Calculated properties

At the MACE-MPA-0 (machine-learned potential) level, CoIr2Mo (Cmcm, No. 63) shows a unit cell volume (Z = 4) of 218.5 Å³.
According to HSE06, Mo6Th2SrK2O24 (P-1, No. 2) has a unit cell volume of 999.6 Å³ and a number of formula units Z of 2.
According to r²SCAN, BaAuPb3 (I4mm) has a unit cell volume (Z = 2) of 319.0 Å³ and a volume per atom of 31.90 Å³.
According to PBEsol, CoCeSb2 (P4/nmm, No. 129) has a unit cell volume of 174.3 Å³, a number of atoms in the cell of 8 and a volume per atom of 21.78 Å³.